CsCl-type LaAg
functional: DFT (PBEsol)
unit cell volume: 52.89 Å³
number of atoms in the cell: 2
volume per atom: 26.44 Å³

Li₅InO₄ in P2/m
functional: DFT (r2SCAN)
volume of the unit cell: 91.10 Å³
number of atoms in the cell: 10

Sr₅Ta₄O₁₅ in P3̄c1
functional: hybrid DFT (HSE06)
unit cell volume (Z = 2): 640.3 Å³
volume per atom: 13.34 Å³

wurtzite AgI
functional: DFT (PBE)
volume of the conventional unit cell (4 atoms): 145.7 Å³
volume per atom: 36.42 Å³

CoCrO(AsO₄) in C2/c
functional: PBE+U
conventional cell volume (Z = 4): 385.6 Å³

ZnSc₂CrO₆ in P1
functional: r2SCAN+U
unit cell volume (20 atoms): 219.6 Å³

LiAsH₂ in P4̄2₁m
functional: r2SCAN+rVV10
unit cell volume (Z = 2): 115.8 Å³

Zn₃CdO₈ in R3̄
functional: DFT (r2SCAN)
unit-cell volume (hexagonal axes): 370.2 Å³
number of formula units Z: 3

TaNbS in P4/mmm
functional: DFT (r2SCAN)
volume of the conventional unit cell: 210.1 Å³
number of atoms in the cell: 12

Cs(OF₂)(PF₆) in P2₁/c
functional: r2SCAN+rVV10
unit cell volume: 682.0 Å³
number of formula units Z: 4

Co₃Ti₂Si₄ in P3̄m1
functional: MACE-MPA-0 (machine-learned potential)
unit-cell volume (Z = 1): 126.4 Å³

Li₃B₂O₄F in P1̄
functional: DFT (r2SCAN)
conventional cell volume: 188.2 Å³
number of formula units Z: 2
volume per atom: 9.410 Å³